DFT results

Formula & Symmetry & Theory & Result \\
\hline
CoNiPt & Imm2 & r2SCAN & ΔE_hull 25 meV atom⁻¹; cohesive energy per atom 5.12 eV per atom; N(E_F) 0.69 per eV per atom; bare linear specific-heat coefficient γ_b 4.89 mJ/(mol K²); ρ 13.96 g cm⁻³; ΔE_f with SOC -0.092 eV per atom \\
MgCuAu3 & C2/c & r2SCAN & ΔE_hull 41 meV atom⁻¹; cohesive energy per atom 3.46 eV per atom; N(E_F) 0.27 per eV per atom; bare linear specific-heat coefficient γ_b 3.20 mJ/(mol K²); ρ 13.92 g cm⁻³; ΔE_f with SOC -0.293 eV per atom \\
Zr3N2 & R-3m & r2SCAN & ΔE_hull 14 meV atom⁻¹; cohesive energy per atom 6.92 eV per atom; N(E_F) 0.40 per eV per atom; bare linear specific-heat coefficient γ_b 4.75 mJ/(mol K²); ρ 6.88 g cm⁻³ \\
Zr4NiCu & I422 & r2SCAN & ΔE_hull 15 meV atom⁻¹; cohesive energy per atom 5.42 eV per atom; N(E_F) 0.93 per eV per atom; bare linear specific-heat coefficient γ_b 13.08 mJ/(mol K²); ρ 7.23 g cm⁻³ \\